{"compound": "AsF3", "space_group": "Ama2, orthorhombic", "method": "HSE06+D3", "computed energy band gap [eV]": 6.8}
{"compound": "La6RuRhPt2", "space_group": "R3, rhombohedral", "method": "r²SCAN", "ρλ product along the least favorable axis [×10⁻¹⁶ Ω m²]": 30.4}
{"compound": "Cs3Pb2PaO6", "space_group": "P-3m1", "method": "r²SCAN", "m*_DOS (electrons) [m_0]": 5.0, "NC (300 K) [cm⁻³]": 2.8e+20, "energy separation to the next conduction band [eV]": 0.33, "mh [m_0]": 2.0, "hole density-of-states effective mass [m_0]": 6.2, "Nv at 300 K [cm⁻³]": 3.9e+20}
{"compound": "Zn2SnSSe2", "space_group": "Imm2", "method": "GGA-PBEsol", "remark": "without LO-TO splitting", "highest phonon wavenumber at q = 0 (without LO–TO splitting) [cm^-1]": 210}
{"compound": "Ti2PtCu", "space_group": "P21/m, monoclinic", "method": "r²SCAN", "Ti-3d N(EF) per eV per Ti atom": 0.70, "Pt-5d N(EF) per eV per Pt atom": 0.25, "Cu-3d N(EF) per eV per Cu atom": 0.11}
{"compound": "Ca2MgAg3Al4", "space_group": "P-4m2, tetragonal", "method": "r²SCAN", "enthalpy of formation [eV/atom]": -0.2}
{"compound": "Y3S4", "space_group": "I4/mmm, tetragonal", "method": "r²SCAN", "interband ε2 at 3 eV": 2.3, "interband ε2 at 5 eV": 5.3}
{"compound": "GeNTe(023) surface", "space_group": "C2/m, monoclinic", "system": "terminated by half a plane of Te over Ge, from the bulk band edges", "method": "HSE", "VBM depth below vacuum [eV]": 4.4}